Calculated properties

formula & symmetry & system & method & remark & result \\
\hline
silver vanadium selenide Ag3VSe4 & P-43m & - & r²SCAN+D3(BJ)-ATM & - & computed largest Eg near the Fermi energy 0.777 eV; computed energy gap between occupied and unoccupied states 0.777 eV \\
strontium nickel germanide SrNi3Ge2 & P63/mmc & - & DFT-r2SCAN & - & Wulff shape elongation 1; flatness of the equilibrium crystal shape 1.06; weighted surface energy of the Wulff shape 1.29 J/m²; formation energy of a 5-nanometer particle -0.290 eV per atom; equilibrium morphology sphericity 0.97; relative area of the {0001} form in the equilibrium morphology 12.4 % \\
tantalum molybdenum nitride TaMoN & P4/nmm & - & PBEsol+DMFT & - & largest lasting magnetic moment of any d shell in the paramagnetic regime 0.029 μB; largest instantaneous d-electron local moment 1.710 μB; effective mass enhancement 1.052 \\
intermetallic Co2TiIn & P4/mmm & - & DFT-r2SCAN & - & shear modulus 84.7 GPa; elastic modulus 211 GPa; Poisson ratio 0.25; ρ 8.18 g/cc; bulk modulus B 138 GPa; elastic anisotropy (universal index) 0.11 \\
In3BPSb3 & R3m & - & DFT (LDA) & doubtful: it includes the strain energy of another functional's geometry & formation enthalpy 0.21 eV per atom \\
intermetallic YScVFe3 & P63mc & double counting: fixed, bands: pbesol, kelvin: 600 & PBEsol+DMFT at 600 K with a fixed double counting & - & magnetic-ion share of the DMFT DOS at the gap edge where that share is smaller (0 if gapless or if a wide band sets the gap) 0.00 % \\
Zn2Sn2SbP3 & C2 & - & r²SCAN+rVV10 and r²SCAN & - & electron Fröhlich coupling constant 0.067; Eb (electron polaron) 2.5 meV; electron polaron mass 0.084 mₑ; αh 0.128; binding energy of the hole polaron 4.8 meV; average energy of the polar longitudinal-optic modes 37 meV \\
intermetallic Mn2CoIn & Imm2 & - & DFT-r2SCAN & - & bulk modulus B0 99 GPa \\
lithium thallium gallium fluoride LiTl2GaF6 & Fm-3m & - & DFT-r2SCAN & - & EFG tensor eigenvalue Vzz for Li 0.00 ×10²¹ V/m²; EFG tensor eigenvalue Vzz for Tl 0.00 ×10²¹ V/m²; EFG tensor eigenvalue Vzz for Ga 0.00 ×10²¹ V/m²; EFG tensor eigenvalue Vzz for F 9.11 ×10²¹ V/m²; fluorine electric field gradient (EFG) asymmetry parameter 0.00 \\
G-La2Si2O7 & P21/c & - & DFT-HSE06 & - & computed bandgap 6.94 eV \\
radium uranium zirconium oxide Ra2UZrO6 & Fm-3m & - & r²SCAN+U & - & formation enthalpy -3.49 eV per atom \\
intermetallic BaNbBi & I4/mmm & - & r²SCAN+rVV10 & - & ρ 7.02 g/cc; energy above the lowest-energy combination of other phases 437 meV per atom; cohesive energy (E_coh) 4.15 eV per atom; electronic density of states at the Fermi level N(EF) 0.66 per eV per atom \\